{"formula": "SrI2", "sg": "P-3m1", "xc": "r²SCAN+rVV10", "volume of the unit cell [Å³]": 135.8, "number of formula units Z": 1}
{"formula": "BaNa4PSb", "sg": "R3m, #160", "xc": "r2SCAN", "volume of the unit cell (hexagonal axes, Z = 3) [Å³]": 598.5}
{"formula": "Cr2MnNa2O7", "sg": "P-421m, #113", "xc": "PBE+U", "volume of the unit cell [Å³]": 371.8, "number of atoms in the cell": 24}
{"formula": "Mg2Y3Zn", "sg": "P-3m1, #164", "xc": "r²SCAN+SOC", "volume of the unit cell [Å³]": 155.3, "number of atoms in the cell": 6, "volume per atom [Å³]": 25.88}
{"formula": "zinc indium telluride", "sg": "I-42m, #121", "xc": "PBE+D3(BJ)", "volume of the unit cell (Z = 2) [Å³]": 472.7}
{"formula": "NdSnSb3", "sg": "C2/m", "xc": "r²SCAN+rVV10", "volume of the unit cell [Å³]": 579.0, "number of atoms in the cell": 20}
{"formula": "ZrPd4Pt3", "sg": "Immm", "xc": "r2SCAN", "volume of the unit cell [Å³]": 250.2, "number of atoms in the cell": 16, "volume per atom [Å³]": 15.64}
{"formula": "C3Ge2Si3", "sg": "Pm, #6", "xc": "HSE06", "volume of the unit cell (8 atoms) [Å³]": 103.3}
{"formula": "AsCa2HgN", "sg": "P4/mmm, #123", "xc": "HSE06", "volume of the unit cell [Å³]": 101.9, "number of formula units Z": 1}
{"formula": "NbReSi", "sg": "Pnma, #62", "xc": "PBE", "volume of the unit cell (Z = 4) [Å³]": 184.8}
{"formula": "CaI6MgTl2", "sg": "Pm, #6", "xc": "rVV10", "volume of the unit cell [Å³]": 393.8, "number of atoms in the cell": 10, "volume per atom [Å³]": 39.38}
{"formula": "C4TiV3", "sg": "Cmmm, #65", "xc": "MACE-MPA-0 (machine-learned potential)", "volume of the unit cell [Å³]": 147.5, "number of atoms in the cell": 16, "volume per atom [Å³]": 9.220}